{"formula": "Y2CSb", "sg": "P63/mmc", "xc": "DFT (r2SCAN)", "unit cell volume (Z = 2) [Å³]": 177.1}
{"formula": "Li18ZnNi3Mn4(CO3)8F18", "sg": "P3", "xc": "DFT (r2SCAN)", "cell volume V [Å³]": 673.4, "number of formula units Z": 1}
{"formula": "Nb", "xc": "CHGNet 0.3.0 (machine-learned potential)", "unit cell volume (2 atoms) [Å³]": 36.93}
{"formula": "Sc2In2AlN5", "sg": "R3m", "xc": "PET-OMat-S+D3(BJ) (machine-learned potential)", "unit cell volume (hexagonal axes) [Å³]": 336.6, "number of formula units Z": 3}
{"formula": "simple cubic Si", "xc": "PET-MAD-S 1.6 (machine-learned potential)", "volume of the unit cell (1 atom) [Å³]": 15.72, "volume per atom [Å³]": 15.72}
{"formula": "LiAgTa2S6", "sg": "R3", "xc": "DFT (LDA)", "cell volume (hexagonal axes) [Å³]": 553.2, "number of formula units Z": 3}
{"formula": "ZrSnO3", "sg": "R-3", "xc": "HSE06+D3", "volume of the conventional unit cell (hexagonal axes, Z = 6) [Å³]": 498.3, "volume per atom [Å³]": 16.61}
{"formula": "Cr3Si-type Mo3Al", "xc": "DFT (LDA)", "cell volume V (8 atoms) [Å³]": 116.8}
{"formula": "In4NPAs2", "sg": "R3m", "xc": "DFT (LDA)", "unit-cell volume (hexagonal axes, Z = 3) [Å³]": 567.1}
{"formula": "PrBi2O4I", "sg": "P4/mmm", "xc": "PET-OMat-S (machine-learned potential)", "volume of the unit cell [Å³]": 159.0, "number of atoms in the cell": 8}
{"formula": "full-Heusler Ru2CrSi", "xc": "DFT-PBE", "volume of the unit cell (Z = 4) [Å³]": 206.7}
{"formula": "AuBiOS", "sg": "Cmme", "xc": "DFT (LDA)", "unit-cell volume (16 atoms) [Å³]": 281.1, "volume per atom [Å³]": 17.57}
{"formula": "C3Si7", "sg": "R3m", "xc": "hybrid DFT (HSE06)", "remark": "doubtful: this method may have relaxed the cell to another structure than the given one", "unit cell volume (hexagonal axes) [Å³]": 427.5, "number of atoms in the cell": 30, "volume per atom [Å³]": 14.25}
{"formula": "WTi2Al3", "sg": "Amm2", "xc": "PET-OMat-S (machine-learned potential)", "unit cell volume (12 atoms) [Å³]": 190.3}
{"formula": "AgAl2S3I", "sg": "Cm", "xc": "DFT-PBEsol", "volume of the unit cell [Å³]": 332.2, "number of atoms in the cell": 14}
{"formula": "AgAu3Cd4Sb4", "sg": "P-43m", "xc": "PET-OMAD-S (machine-learned potential)", "unit-cell volume (Z = 1) [Å³]": 281.5}